Calculations on monoclinic GdCu2O4 (C2/c) with r2SCAN shifted to the HSE06 gap yield a calculated absorption onset relative to the band gap of 0.05 eV, an E_onset (direct absorption, α = 10/μm) of 1.91 eV, a direct optical absorption coefficient α at λ = 589 nm of 18 per μm and an ideal solar conversion efficiency of a 0.5 micron thick PV cell without phonon-assisted absorption of 21.7 %.
With DFT-HSE06, we obtain for trigonal Ba2SrCd2 (P-3m1) a bulk elastic modulus of 14 GPa.
Calculations on BaCo on an a-HfO2 substrate with r2SCAN with HSE06 band edges (remark: a learned potential made the glass; doubtful) yield a Schottky barrier to the valence band of 4.681 eV.
Calculations on orthorhombic ScZrGa2 (Amm2) with DFT-r2SCAN yield an elastic stiffness constant C11 of 169 GPa, an elastic stiffness constant C12 of 88.3 GPa, an elastic stiffness constant C13 of 45.3 GPa, an elastic stiffness constant C22 of 153 GPa, an elastic stiffness constant C23 of 51.9 GPa and an elastic stiffness constant C33 of 229 GPa.
Calculations on As at the Mo position in A15 Mo3Al (1-in-24 replacement) with DFT-HSE06 yield a DOS within ~0.4 eV of EF of 0.379 states/eV per atom.
With r2SCAN+rVV10, we obtain for cubic AgSc5Te8 (F-43m) a bulk elastic modulus of 52 GPa.
Calculations on hexagonal Nb4GaC3 (P63/mmc) with DFT-r2SCAN yield an unscreened plasma frequency of 3.5 eV, a r.m.s. band velocity at the Fermi level of 0.46 ×10⁶ m/s, a N(EF) for both spins of 0.28 per eV per atom, a λep of 0.41, a transport e-ph coupling strength (λtr) of 0.43 and a phonon energy at which the cumulative transport electron-phonon coupling reaches half its total of 25 meV.
With DFT-r2SCAN, we obtain for Cu3Au6Zn2 (P-1) a density of states at the Fermi energy of 0.27 per eV per atom.
Calculations on monoclinic LiScTiCoCu2Al3 (Pm) with PET-OMat-S (machine-learned potential) yield a bulk elastic modulus of 96 GPa.
Calculations on the (100) surface of pyrite-type GeN2 (Pa-3) with DFT-r2SCAN yield an E_vac − E_VBM of 5.17 eV.
Calculations on Ca4SbTe2Cl (I4/mmm) with AM05 yield an enthalpy of formation of -1.53 eV/atom.
Calculations on PdS2 on MoSe2 with r2SCAN+rVV10 with HSE06 band edges (remark: this method failed a lab check: barrier for holes) yield a valence band discontinuity ΔEv (positive if higher in the bottom layer) of 0.598 eV.